{"compound": "Se₃SnZr", "space_group": "Pnma, orthorhombic", "method": "r2SCAN+rVV10", "unit-cell volume (Z = 4) [Å³]": 542.4}